Simulation summary

We ran r²SCAN+rVV10 shifted to the HSE06 gap on orthorhombic Ga5As3Se3 in Pmm2, no. 25 and found that its refractive index at 589 nm (along a) is 3.26, its refractive index at 589 nm (along b) is 3.31 and its refractive index at 589 nm (along c) is 3.35.
We ran r²SCAN+rVV10 shifted to the HSE06 gap on monoclinic CuI2Cl in P2_1/m, no. 11 and found that its refractive index at 589 nm (at 36° from a) is 2.12, its refractive index at 589 nm (along b) is 4.03 and its refractive index at 589 nm (at 48° from c) is 4.50.
When trigonal Bi2Li2KRb3 in P3m1, no. 156 is calculated with r²SCAN+rVV10 shifted to the HSE06 gap, the refractive index at 589 nm (across c) is 3.04 and the refractive index at 589 nm (along c) is 3.40.
We ran r²SCAN+rVV10 shifted to the HSE06 gap on trigonal cesium oxide in P-3m1, no. 164 and found that its refractive index at 589 nm (across c) is 2.15 and its refractive index at 589 nm (along c) is 2.16.
We ran r²SCAN+rVV10 shifted to the HSE06 gap on monoclinic C17H16N4 in Pc, no. 7 and found that its refractive index at 589 nm (along b) is 5.94, its refractive index at 589 nm (at 4° from c) is 1.11 and its refractive index at 589 nm (nearly perpendicular to the bc plane) is 2.18.
We ran r²SCAN+U shifted to the HSE06 gap on K4NiO4 in P42/nmc and found that its refractive index at 589 nm (across c) is 2.13 and its refractive index at 589 nm (along c) is 2.88.
We ran r²SCAN+rVV10 shifted to the HSE06 gap on rhombohedral UBi3K3Se8 in R-3m, no. 166 and found that its refractive index at 589 nm (across c) is 2.90 and its refractive index at 589 nm (along c) is 2.54.
When monoclinic Cd2MgCs2Se4 in C2/m, no. 12 is calculated with r²SCAN+rVV10 shifted to the HSE06 gap, the refractive index at 589 nm (at 5° from c) is 2.37, the refractive index at 589 nm (along b) is 2.39 and the refractive index at 589 nm (nearly perpendicular to the bc plane) is 2.46.
We ran r²SCAN+rVV10 shifted to the HSE06 gap on triclinic C26H32N10NiS2 in P-1, no. 2 and found that its refractive index at 589 nm (at 22° from a) is 1.64, its refractive index at 589 nm (at 62° from c) is 1.72 and its refractive index at 589 nm (at 32° from b) is 1.82.
We ran r²SCAN+rVV10 shifted to the HSE06 gap on monoclinic ThSrNa2Te4 in P2/m, no. 10 and found that its refractive index at 589 nm (at 44° from a) is 2.71, its refractive index at 589 nm (at 25° from c) is 2.91 and its refractive index at 589 nm (along b) is 2.92.
We ran r²SCAN+rVV10 shifted to the HSE06 gap on Sn2Te3 in P-1 and found that its refractive index at 589 nm (at 27° from b) is 4.12, its refractive index at 589 nm (at 52° from a) is 4.83 and its refractive index at 589 nm (at 18° from c) is 5.05.
We ran r²SCAN+rVV10 shifted to the HSE06 gap on orthorhombic BeHoCsS3 in Cmcm, no. 63 and found that its refractive index at 589 nm (along a) is 2.24, its refractive index at 589 nm (along b) is 2.13 and its refractive index at 589 nm (along c) is 2.23.
When hexagonal MoZnN2 in P6_3/mmc, no. 194 is calculated with r²SCAN shifted to the HSE06 gap, the refractive index at 589 nm (across c) is 4.21 and the refractive index at 589 nm (along c) is 3.25.
When orthorhombic AgFr4Br3 in Cmmm, no. 65 is calculated with r²SCAN+rVV10 shifted to the HSE06 gap, the refractive index at 589 nm (along a) is 2.01, the refractive index at 589 nm (along b) is 2.00 and the refractive index at 589 nm (along c) is 2.09.
When tetragonal Mn2Rb3I2Br5 in I4/mmm, no. 139 is calculated with r²SCAN+U+rVV10 shifted to the HSE06 gap, the refractive index at 589 nm (across c) is 1.89 and the refractive index at 589 nm (along c) is 1.92.
When rhombohedral PbZrB2O6 in R-3c, no. 167 is calculated with r²SCAN shifted to the HSE06 gap + SOC, the refractive index at 589 nm (across c) is 2.03 and the refractive index at 589 nm (along c) is 1.96.